First-principles data

trigonal TiRe₂S₄Se₂ (space group P3m1) (pressure: 1 GPa) was studied in r2SCAN+D3(BJ), where its near-Fermi-level density of states (DOS, window half-width ≈ 0.2 eV) equals 0.554 states/eV per atom.
Within PBEsol, a (010)-oriented surface of orthorhombic HfPdSi₂ (space group Pmc2₁) (t_film = 7.0 Å) is found to have a near-Fermi-level density of states (DOS, window half-width ≈ 0.2 eV) of 0.693 states/eV per atom.
orthorhombic MoIr (space group Cmmm) was studied in r2SCAN+SOC, where its near-Fermi-level density of states (DOS, window half-width ≈ 0.2 eV) equals 0.814 states/eV per atom and its Fermi velocity averaged over the Fermi surface equals 3.714 10⁵ m/s.
In4NPAs2 (space group R3m) (+2% uniaxial strain along [1-100]) was studied in HSE06, where its near-Fermi-level density of states (DOS, window half-width ≈ 0.2 eV) equals 0.048 states/eV per atom, its strain energy equals 1.967 meV per atom and its stress along the uniaxial loading direction (positive for tension) equals 1.317 GPa.
Within LDA, tetragonal PbGe₉ (space group I-4m2) (under biaxial strain of +1% in the (100) plane, other dimensions fixed) is found to have a near-Fermi-level density of states (DOS, window half-width ≈ 0.2 eV) of 0.097 states/eV per atom.
Within r2SCAN, a (0001)-oriented surface of trigonal Co₂Ga₂Sn (space group P-3m1) (t_film = 4.9 Å) is found to have a near-Fermi-level density of states (DOS, window half-width ≈ 0.2 eV) of 0.596 states/eV per atom.
Within HSEsol, Ta2SnS2Se4 (space group P3m1) is found to have a near-Fermi-level density of states (DOS, window half-width ≈ 0.2 eV) of 0.377 states/eV per atom.
Within r2SCAN, cubic NiIr₇ (space group Fm-3m) is found to have a near-Fermi-level density of states (DOS, window half-width ≈ 0.2 eV) of 0.781 states/eV per atom, a spin polarisation in the vicinity of the Fermi level of -13.24 % and a highest spin moment of any atom of 1.149 Bohr magnetons.
Within TM, orthorhombic TaNb₂Cr₂Mo (space group Cmmm) ((010) in-plane biaxial strain of +1.2%) is found to have a near-Fermi-level density of states (DOS, window half-width ≈ 0.2 eV) of 0.814 states/eV per atom, a strain energy of 4.415 meV per atom and a mean in-plane stress σ∥ (positive = tensile) of 3.951 GPa.
TaNi7 (space group Fm-3m) (+3% uniaxial strain along [110], other dimensions held) was studied in r2SCAN, where its near-Fermi-level density of states (DOS, window half-width ≈ 0.2 eV) equals 0.866 states/eV per atom.
Within PBEsol, tetragonal MoFeIr₂ (space group P4/mmm) (+1.2% uniaxial deformation along [001]) is found to have a near-Fermi-level density of states (DOS, window half-width ≈ 0.2 eV) of 0.742 states/eV per atom, a Fermi velocity averaged over the Fermi surface of 4.046 10⁵ m/s, a strain energy of 2.520 meV per atom and a stress along the uniaxial loading direction (positive for tension) of 5.069 GPa.
Cu3Al (space group I4/mmm) was studied in LDA (VWN), where its near-Fermi-level density of states (DOS, window half-width ≈ 0.2 eV) equals 0.312 states/eV per atom and its Fermi velocity averaged over the Fermi surface equals 9.658 10⁵ m/s.
ZrTiTe4 (space group C2/m) (-1.2% uniaxial strain along [100]) was studied in rVV10, where its near-Fermi-level density of states (DOS, window half-width ≈ 0.2 eV) equals 0.414 states/eV per atom, its strain energy equals 0.535 meV per atom and its stress along the uniaxial loading direction (positive for tension) equals -0.504 GPa.
Within PBEsol, Ti3Bi2 (space group R-3m) is found to have a near-Fermi-level density of states (DOS, window half-width ≈ 0.2 eV) of 0.678 states/eV per atom, a GH of 39.34 GPa, a Hill Young's modulus EH of 102.9 GPa, an elastic constant C11 of 148.3 GPa, an elastic constant C12 of 68.57 GPa and an elastic constant C13 of 56.66 GPa.
The (110) surface of Nb3Ir4Zn (space group P4/mmm) (8.1 Å film) was studied in PBEsol, where its near-Fermi-level density of states (DOS, window half-width ≈ 0.2 eV) equals 0.888 states/eV per atom.
Within r2SCAN, tetragonal Ti₂CO (space group I4₁/amd) is found to have a near-Fermi-level density of states (DOS, window half-width ≈ 0.2 eV) of 0.372 states/eV per atom.
Within HSE06, AgCoZnGa (space group F-43m) is found to have a near-Fermi-level density of states (DOS, window half-width ≈ 0.2 eV) of 0.196 states/eV per atom, a spin polarisation in the vicinity of the Fermi level of -9.99 % and a highest spin moment of any atom of 1.928 Bohr magnetons.
tetragonal Pb₂CuO₂F₂ (space group I4/mmm) was studied in r2SCAN+rVV10, where its near-Fermi-level density of states (DOS, window half-width ≈ 0.2 eV) equals 0.121 states/eV per atom.
Within LAK, hexagonal FeGe ((10-10) in-plane biaxial strain of +3%) is found to have a near-Fermi-level density of states (DOS, window half-width ≈ 0.2 eV) of 0.460 states/eV per atom, a spin polarisation in the vicinity of the Fermi level of -9.07 % and a highest spin moment of any atom of 2.698 Bohr magnetons. In the lab, unstrained FeGe (hexagonal, P6/mmm) shows an ordered moment of 1.7 μB (for Fe, neutron diffraction).
Within vdW-DF-cx, orthorhombic Cu₂GeSTe₂ (space group Imm2) (+3% uniaxial deformation along [001]) is found to have a near-Fermi-level density of states (DOS, window half-width ≈ 0.2 eV) of 0.274 states/eV per atom.
orthorhombic V₃B₄ (space group Immm) was studied in HSEsol, where its near-Fermi-level density of states (DOS, window half-width ≈ 0.2 eV) equals 0.281 states/eV per atom.
Within PBEsol, tetragonal BaRh₂Sn₂ (space group I4/mmm) is found to have a near-Fermi-level density of states (DOS, window half-width ≈ 0.2 eV) of 0.457 states/eV per atom, a GH of 36.02 GPa, a Hill Young's modulus EH of 92.74 GPa, an elastic constant C11 of 122.2 GPa, an elastic constant C12 of 62.44 GPa and an elastic constant C13 of 54.26 GPa.
A (100)-oriented surface of tetragonal SrLa₄Pt₄ (space group I4/m) (t_film = 9.5 Å) was studied in HSE06, where its near-Fermi-level density of states (DOS, window half-width ≈ 0.2 eV) equals 0.531 states/eV per atom.
CdSnSTe (space group I-4m2) was studied in AM05, where its near-Fermi-level density of states (DOS, window half-width ≈ 0.2 eV) equals 0.196 states/eV per atom.